DFT results

formula & symmetry & case & method & remark & result & measured \\
\hline
AgZr$_{2}$S$_{4}$ (silver zirconium sulfide) & Fd$\bar{3}$m & - & DFT-r2SCAN & - & ħω_p 2.70 eV; root-mean-square Fermi velocity 3.36 ×10⁵ m/s; figure of merit ρ$_{0λ}$ 24.7 ×10⁻¹⁶ Ω m² & - \\
Ti$_{3}$Co$_{4}$Pt intermetallic & R$\bar{3}$m & - & DFT-PBEsol & without LO-TO splitting & highest Γ-point phonon frequency 325 1/cm & - \\
P$_{2}$O$_{3}$ (diphosphorus trioxide) & P2$_{1}$ & - & r2SCAN+rVV10 & - & shear modulus of elasticity 19.3 GPa; Young's modulus E 46.0 GPa; Poisson coefficient 0.19; mass density 2.61 g/cm3; bulk modulus 18.7 GPa; universal elastic anisotropy index 3.3 & P2O3 (P21/m): density 2.135 g/cm³ (294 K, dilatometry) \\
KCoSe$_{2}$ (potassium cobalt selenide) & R3m & - & PET-OMat-S (machine-learned potential) & without LO-TO splitting & highest Γ-point phonon frequency 254 1/cm & - \\
Y$_{2}$TaNbO$_{8}$ (yttrium tantalum niobium oxide) & I$\bar{4}$ & superlattice, 1/1 stacking & mBEEF & - & average electron effective mass 3.19 mₑ & - \\
NbV$_{2}$Mo$_{3}$ intermetallic & C2/m & - & DFT-r2SCAN & - & lowest Γ-point phonon frequency excluding acoustic modes (imaginary reported as negative) 183.2 1/cm & - \\
Zr$_{2}$TiNi$_{3}$PdAs$_{4}$ & Pm & free carriers (electrons) & HSE06+SOC & - & thermopower S with 1e+18 carriers/cm³ at 300 K 1 μV/K; thermopower S with 1e+19 carriers/cm³ at 300 K 0 μV/K; thermopower S with 1e+20 carriers/cm³ at 300 K -5 μV/K; thermopower S with 1e+21 carriers/cm³ at 300 K -42 μV/K & - \\
TlHfPS$_{5}$ & P$\bar{1}$ & - & r2SCAN+rVV10 & - & bulk modulus B 20 GPa & - \\
TaFeGe (tantalum iron germanide) & Pnma & - & DFT-r2SCAN & - & mean on-site interatomic force constant (IFC) for Ta 190 N/m; mean on-site interatomic force constant (IFC) for Fe 157 N/m; mean on-site interatomic force constant (IFC) for Ge 239 N/m & - \\
Ba$_{2}$Ag$_{4}$Sn$_{5}$ intermetallic & Immm & - & DFT-r2SCAN & - & Ba 5p orbital occupancy per atom 6.0; occupied Ba 5p band centre relative to E$_{F}$ -13.93 eV; Ag 4d orbital occupancy per atom 9.8; occupied Ag 4d band centre relative to E$_{F}$ -5.13 eV; Sn 5s orbital occupancy per atom 1.6; occupied Sn 5s band centre relative to E$_{F}$ -7.18 eV & - \\
Zr$_{5}$C$_{3}$N$_{2}$ & R$\bar{3}$m & point defect N$_\text{i}$ & DFT-r2SCAN & - & change in cell volume induced by one extra nitrogen atom 9.5 Å3; Δμ$_{tot}$ of the cell upon incorporation of a single N atom 0.00 Bohr magnetons & - \\
ScInAl$_{2}$N$_{4}$ (scandium indium aluminum nitride) & P3m1 & point defect C$_\text{N}$ (site 1 of 8), 1 out of 32 & MACE-MPA-0 (machine-learned potential) & - & substitution energy 2.9 eV & - \\